DFT results

| Crystal | Space group | Method | Result |
|---|---|---|---|
| InSe3V | P21/m, #11 | r2SCAN meta-GGA | per-atom electron population of the occupied In(5s) states 1.1; barycentre of the filled part of the In 5s band referenced to the valence band edge Ev -6.42 eV; per-atom electron population of the occupied In(5p) states 1.5; per-atom electron population of the occupied V(3d) states 3.7; barycentre of the filled part of the V 3d band referenced to the valence band edge Ev -1.60 eV; per-atom electron population of the occupied Se(4p) states 4.5 |
| Gd(C2O4)Cl·3H2O | P21/c | r2SCAN+rVV10 | per-atom electron population of the occupied Gd(5d) states 1.1; barycentre of the filled part of the Gd 5d band referenced to the valence band edge Ev -3.55 eV; per-atom electron population of the occupied Gd(4f) states 7.0; barycentre of the filled part of the Gd 4f band referenced to the valence band edge Ev -2.55 eV; per-atom electron population of the occupied H(1s) states 0.4; barycentre of the filled part of the H 1s band referenced to the valence band edge Ev -6.70 eV |
| Ba3Cs2Cu2S10Sb2 | C2/m, #12 | r2SCAN+rVV10 | per-atom electron population of the occupied Sb(5s) states 1.7; barycentre of the filled part of the Sb 5s band referenced to the valence band edge Ev -9.18 eV; per-atom electron population of the occupied Sb(5p) states 2.7; per-atom electron population of the occupied S(3p) states 4.9; barycentre of the filled part of the S 3p band referenced to the valence band edge Ev -2.92 eV |
| Cu2HgI4 | P-42m, #111 | r2SCAN+rVV10 | per-atom electron population of the occupied Cu(3d) states 9.9; barycentre of the filled part of the Cu 3d band referenced to the valence band edge Ev -1.39 eV; per-atom electron population of the occupied Hg(5d) states 10; barycentre of the filled part of the Hg 5d band referenced to the valence band edge Ev -7.25 eV; per-atom electron population of the occupied I(5p) states 5.4; barycentre of the filled part of the I 5p band referenced to the valence band edge Ev -3.14 eV |